Formula; Space group; Method; Result
AgNb; P4/mmm; GGA-PBEsol; "unit cell volume (Z = 1) 33.54 Å³; volume per atom 16.77 Å³"
CaAgSeCl; R-3m; SevenNet-0+D3(BJ) (machine-learned potential); unit cell volume (hexagonal axes, 24 atoms) 568.1 Å³
skutterudite cobalt triantimonide; -; B3LYP; unit cell volume (32 atoms) 775.4 Å³
chalcopyrite silver aluminium diselenide; -; r2SCAN meta-GGA; "unit cell volume 393.9 Å³; number of formula units Z 4; volume per atom 24.62 Å³"
As3Ga4P; P-43m; GGA-PBE; "unit cell volume 183.7 Å³; number of formula units Z 1"
InGaAl2Sb4; Cm; GGA-PBE; "unit cell volume 506.5 Å³; number of formula units Z 2; volume per atom 31.65 Å³"
LiNa2Sn3; I41/amd; r2SCAN meta-GGA; unit cell volume (24 atoms) 593.5 Å³
Al5CoW2; P4/mmm; MACE-MPA-0 (machine-learned potential); "unit cell volume 113.8 Å³; number of atoms in the cell 8; volume per atom 14.22 Å³"
Lu; P63/mmc; MS2; "unit cell volume 56.04 Å³; number of atoms in the cell 2; volume per atom 28.02 Å³"
CCrNRu; P63mc; GGA-PBEsol; "unit cell volume (8 atoms) 71.46 Å³; volume per atom 8.932 Å³"
As3C2Cu; Cmcm; rVV10; "unit cell volume 403.0 Å³; number of formula units Z 4"
As6Ca3Ni20; Fm-3m; r2SCAN meta-GGA; unit cell volume (Z = 4) 1532 Å³